First-principles data

Compound	Space group	Method	Perceptual lightness L*	a* value	b*	C* value in CIELAB color space
La2AlSe	Cmcm	r2SCAN+rVV10	70	0.00	4	4
Ga₄Pd₃Ba₂Ge	P-4m2	DFT-r2SCAN	84	-2	12	12
Pd₃NiGe₂	Ibam	DFT-r2SCAN	78	3	3	4
AgPd₇Te₂	I4/mmm	DFT-r2SCAN	82	-2	3	4
lautite (CuAsS)	Pnma	DFT-r2SCAN	68	-3	-1	3
PdNiTe₃	Pm	DFT-r2SCAN	84	1	4	4
Cu12Zn3Si	P4/mmm	DFT-r2SCAN	87	4	17	17
Au₂Ca₂Sr	P4/mbm	DFT-r2SCAN	85	2	11	11